BaAg2MgV2O8 in P-3, conduction electrons by HSE06+SOC => maximum PF/τ at 300 K 9.5 ×10¹⁰ W/(m K² s), maximum PF/τ at 600 K 14 ×10¹⁰ W/(m K² s), maximum PF/τ at 900 K 15 ×10¹⁰ W/(m K² s)
barium bismuth neptunium oxide BaBiNpO2 in P1 by r2SCAN+rVV10 => spontaneous magnetization 0.30 T, Fermi-level spin polarization 48 %
Ba-Rh-Au compound Ba7RhAu4 in Cm by r2SCAN => single-crystal elastic constant C46 1.3 GPa
Hf-Zr-Nb compound HfZrNb2 in Cmm2 by r2SCAN => CIE L* 78, a* 7, colour coordinate b* 7, C* (CIELAB color) 10
Fe-Ru-Ir compound FeRuIr3 in C2/m by r2SCAN => magnitude of the Fe spin magnetic moment with spin-orbit coupling 3.03 μB
germanium-I, Mg interstitial by r2SCAN with HSE06 band edges (remark: further charges may be stable) => ε(2+/+) − Ev 0.76 eV, Ec − ε(2+/+) 0.01 eV, ε(+/0) − Ev 0.76 eV, Ec − ε(+/0) 0.00 eV
TlBaSrYCu2O7 in Pm by HSE06 => calculated minimum direct band gap 2.82 eV, calculated band gap including spin-orbit coupling 2.24 eV
Y-Sc-Pt-Ga compound YScPt2Ga2 in P-3m1 by r2SCAN => ħω_max 33 meV
Hf2TaAl in P4/mmm by r2SCAN => average interband ε₂ between 800 and 2500 nm 23
Mo2GaC (0001) (P63/mmc)/MoO3 (100) (Pnma) junction by r2SCAN+rVV10 (remark: this method failed a lab check: work of separation) => W_sep 2.12 J/m^2
strontium manganese fluoride SrMnF6 in Fm-3m by HSE06 => calculated minimum direct band gap 5.80 eV
gamma-manganese tetraphosphide, Si at the P position, 4a position (0.03, 0.42, 0.76), optimal growth conditions for forming this defect by r2SCAN with HSE06 band edges => formation energy with the Fermi level at midgap 0.41 eV
barium thulium nickel oxide BaTm2NiO5 in Pnma by r2SCAN+U => net moment of the non-4f electrons 0.00 μB per formula unit
Hf-Au-Zn compound Hf2AuZn16 in R3m by r2SCAN => unscreened Drude plasma frequency ħω_p 4.04 eV, minimum unscreened plasma energy over polarizations 3.98 eV, first (lowest) plasmon energy 13.22 eV, solar absorptivity of the opaque material 40 %, T_lum (film thickness 10 nm) 17 %, hyperbolic spectral bandwidth Δ(ħω) 0.00 eV
FeSn4 in P4/mmm by r2SCAN => V/N 24.2 Å³/atom
KH3PO3F in P21/c by r2SCAN => single-crystal elastic constant C46 0.6 GPa
BPSe4 in I-4 by r2SCAN => E(VB) − E(VB−1) 0.57 eV
Zr5AlSb2 in I4/mcm by r2SCAN => shortest Al–Al distance 2.77 Å, shortest Zr–Zr distance 2.77 Å, shortest Zr–Al distance 2.89 Å, shortest Zr–Sb distance 2.92 Å
hafnium indium oxide Hf3InO in Cmcm by r2SCAN => net spin moment 0.00 Bohr magnetons per atom
strontium gold germanide Sr3Au2Ge2 in C2/m by r2SCAN => reflectance at a wavelength of 450 nm 48 %, reflectance at a wavelength of 550 nm 46 %, reflectance at a wavelength of 633 nm 39 %, reflectance at a wavelength of 650 nm 38 %
NaLiCd2F6 in R3 by r2SCAN shifted to the HSE06 gap => E_onset (direct absorption, α = 1/μm) 6.40 eV, calculated E_onset − Eg 0.64 eV, E_onset (direct absorption, α = 10/μm) 6.91 eV, optical absorption coefficient for vertical transitions at a wavelength of 589 nm 0.00 per μm, limiting efficiency of a 0.5-micrometre-thick solar cell based on the direct absorption spectrum 0.0 %
La-Cu-Zn compound LaCu2Zn2 in I4/mmm by r2SCAN => ε″ (interband, 0.5 eV) 107, ε″ (interband, 0.75 eV) 69, ε″ (interband, 1 eV) 33, ε″ (interband, 1.25 eV) 22, ε″ (interband, 1.5 eV) 15, ε″ (interband, 2 eV) 9.0
rubidium copper oxide RbCuO in I4/mmm by r2SCAN => static dielectric constant ε0 6.5
barium copper cadmium sulfide Ba2Cu2Cd2S5 in C2/m by r2SCAN => single-crystal elastic constant C11 71.8 GPa, single-crystal elastic constant C12 39.6 GPa, single-crystal elastic constant C13 28.8 GPa, single-crystal elastic constant C22 121 GPa, single-crystal elastic constant C23 28.3 GPa, single-crystal elastic constant C33 73.5 GPa